Simulation summary

DyGaO3 (Pnma)
functional: r2SCAN meta-GGA
ΔE(VB1–VB2): 0.00 eV

melilite-type Be2Pr2GeO7
functional: r2SCAN meta-GGA
B/G: 1.92
longitudinal wave velocity: 6.88 km s⁻¹
transverse wave speed cT: 3.81 km s⁻¹
mean sound velocity vm: 4.25 km s⁻¹
TD: 553 K
lower limit of lattice thermal conductivity: 1.5 W/mK

trigonal GaMnInF6 (P312), -1.5% biaxial strain in the (0001) plane
functional: PBEsol0
remark: without LO-TO splitting
maximum zone-center phonon frequency (no LO-TO splitting): 526 1/cm

trigonal Hf6CO (P-31c)
functional: r2SCAN meta-GGA
g(EF): 0.22 per eV per atom